DFT results

Crystal, Space group, Case, Theory, Remark, Result
NaGaO2, "Pna21, no. 33", -, r²SCAN shifted to the HSE06 gap, -, long-wavelength index of refraction 1.66; high-frequency dielectric constant 2.76; optical constant n at 589 nm 1.69; birefringence Δn at long wavelengths 0.007; birefringence (λ = 589 nm) 0.008; Abbe number V_d 37
K3ScSb2Se6, "C2/m, no. 12", -, r²SCAN+rVV10, -, Sc–Se nearest-neighbor distance 2.75 angstrom; Sb–Se nearest-neighbor distance 2.88 angstrom; K–Se nearest-neighbor distance 3.23 angstrom
Cd3Hg5Be2S2Te8, "Pm, no. 6", -, PET-OMAD-S (machine-learned potential), -, V/N 30.0 Å³ per atom
Ca2HoTaO6, "P21/c, no. 14", -, r2SCAN, -, modulus of rigidity 86.5 GPa; Young's modulus of elasticity 219 GPa; negative ratio of transverse to axial strain 0.27; mass density 6.68 g/cc; inverse volume compressibility 156 GPa; A_U 0.17
Ta4Ga2C, "Pbam, no. 55", -, r2SCAN, -, principal EFG component V_zz at the Ga site -9.28 ×10²¹ V/m²; Ga-site field-gradient asymmetry parameter 0.61; Ga NQCC (absolute value) 38.4 MHz; highest NQR transition frequency for Ga 20.4 MHz; principal EFG component V_zz at the C site -0.45 ×10²¹ V/m²; C-site field-gradient asymmetry parameter 0.42
Cs2CuMnS4, "Fddd, no. 70", -, r²SCAN+rVV10 shifted to the HSE06 gap, -, long-wavelength index of refraction 2.71; high-frequency dielectric constant 7.34; optical constant n at 589 nm 2.17; birefringence Δn at long wavelengths 0.865; birefringence (λ = 589 nm) 0.546; lowest photon energy with direct absorption coefficient α_dir ≥ 1 μm⁻¹ 1.01 eV
Er5Au2Bi, "I4/mcm, no. 140", -, r²SCAN+rVV10, -, elongation of the equilibrium morphology 1; equilibrium crystal shape (ECS) flatness 1.18; Wulff area ratio A_{hkl}/A_total for the dominant form 16 %; mean surface energy of the equilibrium morphology 1.31 J/m^2; formation energy of a 5 nm nanoparticle -0.566 eV atom⁻¹; sphericity of the Wulff shape 0.97
MgAg2, "Cmcm, no. 63", -, r2SCAN, -, partial DOS of Ag 4d states at E_F per eV and Ag atom 0.031
Pd2InSb, "P-6m2, no. 187", "Ga_{Sb}, 1 out of 8", HSE06, doubtful, substitution energy -0.03 eV
Ba2CaAg2CuF14, C2/c, -, r²SCAN+U, -, principal EFG component V_zz at the Ag site -3.57 ×10²¹ V/m²; Ag-site field-gradient asymmetry parameter 0.53; principal EFG component V_zz at the Ba site 4.44 ×10²¹ V/m²; Ba-site field-gradient asymmetry parameter 0.80; Ba NQCC (absolute value) 25.3 MHz; highest NQR transition frequency for Ba 14.0 MHz
Fm-3m YP(100) on P63/mmc BaAgP(10-10), -, -, r²SCAN+rVV10 with HSE06 band edges, this method failed a lab check: a barrier's change between two metals on one substrate, electron Schottky barrier 0.78 eV; hole Schottky barrier -0.04 eV
K2LaTlI6, "R3, no. 146", -, r2SCAN, -, lowest zone-centre optic mode frequency (negative when imaginary) 25.47 cm^-1; mean electronic dielectric constant ε_∞ 3.412; long-wavelength refractive index n_∞ averaged over polarisation directions 1.847; linear birefringence (e-ray index minus o-ray index) 0.005